Computed values

- Ta$_4$Nb$_2$Mo in Cmmm: DFT (PBEsol) atomic volume 18 Å3/atom